First-principles data

| Crystal | Symmetry | Functional | Result |
|---|---|---|---|
| monoclinic lithium copper fluoride LiCuF4 | No. 14 | r2SCAN | square root of the a-axis mean-square displacement of F at 298 K 0.126 Å; root-mean-square displacement of fluorine atoms along b at 298 K 0.131 Å; √⟨u_c²⟩ of F at 298 K 0.125 Å |
| rhombohedral silver titanium fluoride Ag3TiF7 | No. 160 | r2SCAN | √⟨u_c²⟩ of Ag at 298 K 0.110 Å; rms displacement of Ag perpendicular to c at 298 K 0.127 Å; √⟨u_c²⟩ of Ti at 298 K 0.089 Å; rms displacement of Ti perpendicular to c at 298 K 0.096 Å; √⟨u_c²⟩ of F at 298 K 0.123 Å; rms displacement of F perpendicular to c at 298 K 0.139 Å |
| tetragonal ordered CdGe0.5Si0.5As2 | No. 82 | r²SCAN+rVV10 | √⟨u_c²⟩ of As at 298 K 0.105 Å; rms displacement of As perpendicular to c at 298 K 0.097 Å |
| tetragonal zinc indium aluminum telluride ZnInAlTe4 | No. 82 | r²SCAN+rVV10 | √⟨u_c²⟩ of Te at 298 K 0.116 Å; rms displacement of Te perpendicular to c at 298 K 0.117 Å |
| orthorhombic YTeO6N | No. 64 | r²SCAN+rVV10 | square root of the a-axis mean-square displacement of Te at 298 K 0.070 Å; root-mean-square displacement of tellurium atoms along b at 298 K 0.089 Å; √⟨u_c²⟩ of Te at 298 K 0.089 Å; square root of the a-axis mean-square displacement of O at 298 K 0.169 Å; root-mean-square displacement of oxygen atoms along b at 298 K 0.124 Å; √⟨u_c²⟩ of O at 298 K 0.112 Å |
| tetragonal LiUO2(AsO4)·4H2O | No. 85 | r²SCAN+rVV10 | √⟨u_c²⟩ of Li at 298 K 0.156 Å; rms displacement of Li perpendicular to c at 298 K 0.154 Å; √⟨u_c²⟩ of U at 298 K 0.119 Å; rms displacement of U perpendicular to c at 298 K 0.094 Å; √⟨u_c²⟩ of H at 298 K 0.194 Å; rms displacement of H perpendicular to c at 298 K 0.198 Å |
| triclinic lithium zinc tungsten oxide Li2ZnW2O8 | No. 2 | r2SCAN | square root of the a-axis mean-square displacement of Li at 298 K 0.117 Å; root-mean-square displacement of lithium atoms along b at 298 K 0.121 Å; √⟨u_c²⟩ of Li at 298 K 0.116 Å; square root of the a-axis mean-square displacement of Zn at 298 K 0.084 Å; root-mean-square displacement of zinc atoms along b at 298 K 0.092 Å; √⟨u_c²⟩ of Zn at 298 K 0.097 Å |
| monoclinic magnesium vanadium oxide Mg5VO6 | No. 12 | r²SCAN+U | square root of the a-axis mean-square displacement of O at 298 K 0.063 Å; root-mean-square displacement of oxygen atoms along b at 298 K 0.063 Å; √⟨u_c²⟩ of O at 298 K 0.063 Å |
| orthorhombic LuSBr | No. 59 | r²SCAN+rVV10 | square root of the a-axis mean-square displacement of Br at 298 K 0.109 Å; root-mean-square displacement of bromine atoms along b at 298 K 0.173 Å; √⟨u_c²⟩ of Br at 298 K 0.116 Å |
| BaSrTeSe | R3m | r²SCAN+rVV10 | √⟨u_c²⟩ of Se at 298 K 0.107 Å; rms displacement of Se perpendicular to c at 298 K 0.106 Å |
| rhombohedral strontium bismuth telluride SrBi2Te4 | No. 166 | r²SCAN+rVV10 | √⟨u_c²⟩ of Sr at 298 K 0.116 Å; rms displacement of Sr perpendicular to c at 298 K 0.105 Å; √⟨u_c²⟩ of Bi at 298 K 0.131 Å; rms displacement of Bi perpendicular to c at 298 K 0.114 Å; √⟨u_c²⟩ of Te at 298 K 0.114 Å; rms displacement of Te perpendicular to c at 298 K 0.106 Å |
| monoclinic barium calcium telluride BaCa5Te6 | No. 12 | r²SCAN+rVV10 | square root of the a-axis mean-square displacement of Te at 298 K 0.105 Å; root-mean-square displacement of tellurium atoms along b at 298 K 0.104 Å; √⟨u_c²⟩ of Te at 298 K 0.105 Å |
| Ti2CN | R-3m | r2SCAN | √⟨u_c²⟩ of Ti at 298 K 0.053 Å; rms displacement of Ti perpendicular to c at 298 K 0.055 Å; √⟨u_c²⟩ of C at 298 K 0.056 Å; rms displacement of C perpendicular to c at 298 K 0.057 Å; √⟨u_c²⟩ of N at 298 K 0.057 Å; rms displacement of N perpendicular to c at 298 K 0.058 Å |
| monoclinic lanthanum copper sulfide LaCuS2 | No. 14 | r2SCAN | square root of the a-axis mean-square displacement of La at 298 K 0.087 Å; root-mean-square displacement of lanthanum atoms along b at 298 K 0.077 Å; √⟨u_c²⟩ of La at 298 K 0.085 Å; square root of the a-axis mean-square displacement of Cu at 298 K 0.111 Å; root-mean-square displacement of copper atoms along b at 298 K 0.142 Å; √⟨u_c²⟩ of Cu at 298 K 0.139 Å |
| tetragonal ordered BaHf0.5Zr0.5N2 | No. 99 | r2SCAN | √⟨u_c²⟩ of N at 298 K 0.094 Å; rms displacement of N perpendicular to c at 298 K 0.092 Å |